Computed values

With DFT-r2SCAN, we obtain for orthorhombic HfVN2 in Pmmn a unit cell volume of 80.58 Å³ and a number of atoms in the cell of 8. With vdW-DF3-opt2, we obtain for tetragonal Ti3Zn2Al in P4/mmm a unit cell volume of 91.79 Å³ and a number of formula units Z of 1. Calculations on tetragonal KAcSnPbSe4 in I-4m2 with optB86b-vdW yield a cell volume V (16 atoms) of 484.5 Å³. Calculations on monoclinic ordered Cd0.25Hg0.75S0.25Se0.75 in Pm with Stillinger-Weber (force field) yield a unit cell volume (8 atoms) of 218.0 Å³. Calculations on monoclinic ordered PtS0.75SeTe0.25 in Pm with rev-vdW-DF2 yield a unit cell volume of 257.8 Å³ and a number of atoms in the cell of 12. Calculations on orthorhombic scandium vanadate in Cmcm with GAM yield a unit-cell volume of 325.2 Å³ and a number of atoms in the cell of 24. With DFT-HSE06, we obtain for triclinic Cu3GeO5 in P-1 a volume of the unit cell (18 atoms) of 198.2 Å³ and a volume per atom of 11.01 Å³. With DFT-r2SCAN, we obtain for orthorhombic TaSi in Pnma a unit cell volume of 121.1 Å³ and a number of atoms in the cell of 8. With DFT (LDA), we obtain for Cr3MoN2 in Imm2 a cell volume V of 118.6 Å³ and a number of atoms in the cell of 12. Calculations on Mn6OsIr6 in I4mm with DFT-r2SCAN yield a cell volume of 354.6 Å³ and a number of atoms in the cell of 26. Calculations on cubic IrCoAl2 in Fm-3m with DFT-r2SCAN yield a cell volume (Z = 4) of 200.6 Å³. Calculations on monoclinic Np(PO4)Cl in C2/m with r2SCAN+U yield a cell volume of 421.7 Å³ and a number of atoms in the cell of 28. With DFT-PBEsol, we obtain for tetragonal Ca3Mg2Ag in P4/mmm a cell volume V of 168.0 Å³, a number of atoms in the cell of 6 and a volume per atom of 28.00 Å³. Calculations on hcp silver in P63/mmc with DFT (LDA) yield a unit cell volume (2 atoms) of 32.18 Å³ and a volume per atom of 16.09 Å³. Calculations on hexagonal AgNiAl2 in P-6m2 with DFT-PBE yield a cell volume V of 59.07 Å³ and a number of atoms in the cell of 4. Calculations on hexagonal MnFeP with MACE-MPA-0 (machine-learned potential) (remark: doubtful: it relaxed to a cell whose proportions differ from the given one's by over 8%) yield a conventional cell volume of 99.99 Å³ and a number of atoms in the cell of 9. Calculations on orthorhombic CsKCoH3 in Pnnm with DFT-r2SCAN yield a cell volume V (Z = 4) of 576.5 Å³ and a volume per atom of 24.02 Å³. Calculations on trigonal K2PbSnP2 in P3m1 with LAK yield a volume of the unit cell (Z = 1) of 189.3 Å³. With DFT-r2SCAN, we obtain for orthorhombic SrLaAuO3 in Cmcm a cell volume V (Z = 4) of 457.7 Å³. With MACE-MPA-0 (machine-learned potential), we obtain for η-AuSn4 in Ccce a conventional cell volume of 524.1 Å³, a number of atoms in the cell of 20 and a volume per atom of 26.20 Å³. Calculations on η-Hf3N2 in R-3m with DFT-r2SCAN yield a unit cell volume (hexagonal axes) of 207.9 Å³ and a number of formula units Z of 3. With DFT-r2SCAN, we obtain for ordered Hf0.5Zr0.5O2 in P21212 a cell volume of 147.6 Å³ and a number of atoms in the cell of 12. Calculations on tetragonal Ba2Mg2AsSbF2 in P4mm with DFT-r2SCAN yield a unit cell volume of 199.2 Å³, a number of atoms in the cell of 8 and a volume per atom of 24.90 Å³. With r2SCAN+rVV10, we obtain for Ca2BeP2 in Pnma a volume of the conventional unit cell of 409.2 Å³ and a number of formula units Z of 4.